Calculated properties

## rhombohedral Ta<sub>2</sub>Mg<sub>2</sub>SrO<sub>8</sub> [R3m, #160], cell parameters taken from SrMg<sub>2</sub>V<sub>2</sub>O<sub>8</sub>
r2SCAN-L results
calculated band gap: 3.61 eV

## CrMn2Co [P4/mmm]
DFT-r2SCAN results
nearest neighbours (Mn–Co): 2.50 Å
nearest neighbours (Cr–Mn): 2.57 Å

## ZrTi3Cu2 [P4mm]
DFT-r2SCAN results
resistivity times mean free path along worst axis: 35.0 ×10⁻¹⁶ Ω m²

## tetragonal Mg<sub>2</sub>NaCsAs<sub>2</sub> [P4mm, #99]
PET-OMat-S (machine-learned potential) results
shear modulus (Hill average): 10.83 GPa
Young's modulus (Hill average): 27.46 GPa
elastic constant C11: 57.21 GPa
elastic constant C12: 3.55 GPa
elastic constant C13: 9.49 GPa
elastic constant C33: 26.29 GPa

## monoclinic CuGe<sub>2</sub>As<sub>3</sub> [Cc, #9]
SOGGA results
volume: 21.6 Å³ per atom

## rhombohedral Al<sub>4</sub>Ir<sub>2</sub>Rh [R-3m, #166]
PBEsol+DMFT results
largest lasting moment of a d shell in the paramagnet: 0.033 μB
largest instantaneous moment of a d shell: 1.119 μB
mass enhancement of the quasiparticles: 1.018

## HfTaNb₂S₈ [C2/m, monoclinic]
HSE06+D3(BJ) results
density of states within about 0.4 eV of the Fermi level: 0.276 states/eV per atom

## monoclinic ReCs<sub>2</sub>O<sub>2</sub>F<sub>4</sub> [C2/m, #12]
DFT-r2SCAN results
sizes of spin moments (with spin-orbit coupling, Re): 0.42 μB
net spin moment (with spin-orbit coupling): 0.98 μB per formula unit